{"formula": "trigonal GaPI", "sg": "P-3m1", "xc": "PBE+D3(BJ)", "unit cell volume (Z = 2) [Å³]": 144.8}
{"formula": "trigonal TaNb2MoP4", "sg": "P3m1", "xc": "SCAN", "conventional cell volume (8 atoms) [Å³]": 123.8}
{"formula": "hexagonal Nb2BAs", "sg": "P6_3/mmc", "xc": "SevenNet-0 (machine-learned potential)", "unit cell volume (8 atoms) [Å³]": 122.0}
{"formula": "cubic Pt3S4", "sg": "Pm-3n", "xc": "PBEsol", "volume of the conventional unit cell (14 atoms) [Å³]": 270.3}
{"formula": "triclinic Ru9O10", "sg": "P-1", "xc": "PBEsol", "unit cell volume (Z = 1) [Å³]": 205.2, "volume per atom [Å³]": 10.80}
{"formula": "orthorhombic Ca2Y3Co5C5", "sg": "Pmmm", "xc": "r²SCAN", "volume of the conventional unit cell [Å³]": 468.3, "number of formula units Z": 2}
{"formula": "tetragonal TiWRh2", "sg": "P4/mmm", "xc": "PET-OMAD-S (machine-learned potential)", "conventional cell volume (Z = 1) [Å³]": 57.49, "volume per atom [Å³]": 14.37}
{"formula": "cubic MnZn", "sg": "Pm-3m", "xc": "LDA", "volume of the unit cell [Å³]": 24.06, "number of formula units Z": 1, "volume per atom [Å³]": 12.03}